* rhombohedral Sn<sub>3</sub>TeSe<sub>8</sub> in R-3m, rhombohedral: r2SCAN-L (remark: doubtful: the gap is so narrow that the bands may be crossed or inverted) theoretical smallest direct gap 0.703 eV
* tetragonal La<sub>2</sub>Ag<sub>2</sub>O<sub>2</sub>TeS in P4mm, tetragonal: r2SCAN electrons per atom (filled shells, O 2p) 4.7, band centre from the valence band top (filled shells, O 2p) -3.37 eV, electrons per atom (filled shells, Te 5s) 1.8, band centre from the valence band top (filled shells, Te 5s) -10.93 eV, electrons per atom (filled shells, Te 5p) 4.7, band centre from the valence band top (filled shells, Te 5p) -2.23 eV
* monoclinic Pd<sub>8</sub>BiTe<sub>2</sub> in C2/m, monoclinic: r2SCAN absorption of a small sphere in water (400 to 700 nm) 18 μm²/μm³, absorption of a small sphere in water (700 to 1350 nm) 4.5 μm²/μm³
* tetragonal BaAg<sub>2</sub>Au<sub>4</sub> in I4/mmm, tetragonal: r2SCAN field gradient Vzz (Ba) -0.68 ×10²¹ V/m², field gradient's asymmetry (Ba) 0.00, quadrupole coupling size (Ba) 3.87 MHz, highest NQR line (Ba) 1.94 MHz
* tetragonal BaAu<sub>2</sub>ZnGa in I-4m2, tetragonal: r2SCAN plasma frequency 4.62 eV, rms Fermi velocity 6.56 ×10⁵ m/s, resistivity times mean free path 16.3 ×10⁻¹⁶ Ω m², lowest plasma frequency 3.27 eV, highest plasma frequency 5.16 eV, resistivity times mean free path along best axis 12.9 ×10⁻¹⁶ Ω m²
* rhombohedral Pd<sub>20</sub>Te<sub>7</sub>(10-11)/wurtz-stannite Cu<sub>2</sub>MgSiS<sub>4</sub>(110) interface, fit 2: r2SCAN+rVV10 shortest distance across 2.36 Å, interface dipole 0.0567 eV
* tetragonal Sr<sub>2</sub>ScZn<sub>3</sub>Sn<sub>4</sub> in P-4m2, tetragonal: r2SCAN states at the Fermi level 0.36 per eV per atom
* trigonal BiCdSbO<sub>6</sub> in P312, trigonal: r2SCAN+rVV10 volume 13.3 Å³ per atom
* MnFe5Si4 in Cmcm, (221) surface: r2SCAN surface energy 1.95 J/m²
* hexagonal tungsten trichloride in P-62m, hexagonal: HSE06+D3 net magnetic moment 0.00 μB per atom
* monoclinic BaSrBiInO<sub>6</sub> in Pc, monoclinic, (110) surface: r2SCAN (remark: may be polar) surface energy 1.08 J/m²
* tetragonal Y<sub>2</sub>ZnAl in P4/mmm, tetragonal: r2SCAN density 4.871 g/cm³, mean distance to the nearest neighbour 3.092 Å, lattice constant a 3.560 Å, lattice constant c 7.270 Å, shortest distance from Zn to another atom 3.080 Å
* tetragonal ScTiPd<sub>2</sub>Sn<sub>2</sub> in P-4m2, tetragonal, (110) surface: LDA surface energy 1.62 J/m²
* trigonal Ag<sub>2</sub>FeScO<sub>4</sub> in P-3m1, trigonal, evaluated at temperature T = 300 K: r2SCAN+U median free path (heat carriers) 48 nm, median speed (heat carriers) 3.8 km/s, median lifetime (heat carriers) 13 ps
* orthorhombic Ba<sub>2</sub>Co<sub>3</sub>IrAs<sub>4</sub> in C222, orthorhombic: r2SCAN mean distance from Co to its 4 nearest neighbours 2.327 Å
* trigonal Ir<sub>3</sub>Si<sub>2</sub> in P-3m1, trigonal, (11-20) surface, slab: large: RPBE adsorption energy of OH by RPBE -0.12 eV, adsorption energy of OOH by RPBE 3.27 eV, adsorption energy of OH less that of OOH by RPBE -3.398 eV
* distorted inverse spinel lithium copper vanadate, lattice parameters and atomic positions from r2SCAN+U: HSE06 (remark: on the structure from r²SCAN+U, of the electrons alone, at long wavelengths) refractive index 2.05, birefringence 0.212
* cubic HgCd<sub>3</sub>Se<sub>4</sub> in P-43m, cubic, (100) surface: r2SCAN+rVV10 surface energy 0.56 J/m²
* hexagonal plutonium disilicide in P6/mmm, hexagonal, neutral Si vacancy defect, 36-atom supercell: PBEsol (remark: not the ground state; doubtful) net spin moment of the cell 64.33 μB
* orthorhombic YbIrSb in Pnma, orthorhombic: r2SCAN density 12.8 g/cm³
* monoclinic Na<sub>3</sub>Ce<sub>2</sub>CrS<sub>6</sub> in C2/m, monoclinic: r2SCAN states at the Fermi level 0.35 per eV per atom
* orthorhombic Sc<sub>5</sub>ZrIr<sub>6</sub> in Immm, orthorhombic: r2SCAN resistivity times mean free path along worst axis 37.5 ×10⁻¹⁶ Ω m²
* orthorhombic Ti<sub>3</sub>Ru<sub>3</sub>IrPt<sub>2</sub>Sn<sub>3</sub> in Imm2, orthorhombic, +2.25% uniaxial deformation along [100], cell otherwise fixed: HSE06 (remark: doubtful: the average over energy may be far from the value at the Fermi level itself, and can even change the other way) density of states within about 0.4 eV of the Fermi level 0.230 states/eV per atom
* cubic LaAlBr<sub>6</sub> in Fm-3m, cubic: PBEsol lowest optical phonon at the zone centre (negative if imaginary) -31.47 cm⁻¹
* monoclinic NaCaPS<sub>4</sub> in P2<sub>1</sub>/m, monoclinic: r2SCAN shifted to the HSE06 gap refractive index at 589 nm (at 31° from c) 2.14, refractive index at 589 nm (along b) 2.16, refractive index at 589 nm (at 16° from a) 2.19
* SiTe2 in P21/c: r2SCAN+D3(BJ) (remark: without LO-TO splitting) highest zone-center phonon frequency 399 cm⁻¹
* orthorhombic BaSrAgAu in Amm2, orthorhombic: r2SCAN shear modulus 14.3 GPa, Young's modulus 37.3 GPa, Poisson ratio 0.30, density 6.72 g/cm³, hydrostatic bulk modulus 31.5 GPa, universal anisotropy index 0.19
* Ba3Y2O6 in I4/mmm: G₀W₀@r2SCAN theoretical band gap by G0W0 4.38 eV
* triclinic C<sub>15</sub>H<sub>13</sub>ClN<sub>2</sub>S in P-1, triclinic: r2SCAN+rVV10 energy above hull 224 meV/atom, cohesive energy 5.02 eV/atom, density 1.47 g/cm³
* rhombohedral Sc<sub>2</sub>Fe<sub>3</sub>Ir in R-3m, rhombohedral: r2SCAN magnetisation 0.84 T, spin polarisation at Fermi level -29 %
* MgTiAgIn in P4mm: HSE06 volume 19.1 Å³ per atom
* tetragonal Ba<sub>4</sub>PBiO in I4mm, tetragonal, +2.25% shear, axes [100] and [001]: HSE06 mean distance to the nearest neighbour 2.894 Å, shortest distance from Ba to its first shell of neighbours 2.520 Å, longest distance from Ba to its first shell of neighbours 3.209 Å